At the AM05 level, MgCd2ZnSe4 (P-42m) shows a volume of the conventional unit cell of 210.4 Å³, a number of formula units Z of 1 and a volume per atom of 26.30 Å³.